Computed values

palladium telluride Pd3Te2 (R32, no. 155); PBEsol; volume of the conventional unit cell (hexagonal axes): 311.8 Å³; number of formula units Z: 3
PdNiF6 (R-3); SevenNet-l3i5 (machine-learned potential); volume of the conventional unit cell (hexagonal axes): 305.4 Å³; number of formula units Z: 3; volume per atom: 12.72 Å³
scandium gallium aluminum nitride Sc2GaAl2N5 (R3m, no. 160); PBEsol; volume of the conventional unit cell (hexagonal axes): 290.1 Å³; number of formula units Z: 3
Fe6As2P (P-6, no. 174); PBE; volume of the conventional unit cell: 109.1 Å³; number of atoms in the cell: 9
In2P2S6 (R3, no. 146); r2SCAN+rVV10; volume of the conventional unit cell (hexagonal axes, Z = 3): 726.6 Å³; volume per atom: 24.22 Å³
rubidium fluoride (Fm-3m, no. 225); LDA; volume of the conventional unit cell: 163.0 Å³; number of formula units Z: 4
Ga3Al2N4Sb (R3m, no. 160); SevenNet-l3i5 (machine-learned potential); volume of the conventional unit cell (hexagonal axes, Z = 3): 411.8 Å³; volume per atom: 13.73 Å³
Cs3AcF6 (R-3); r²SCAN; volume of the conventional unit cell (hexagonal axes, 60 atoms): 1733 Å³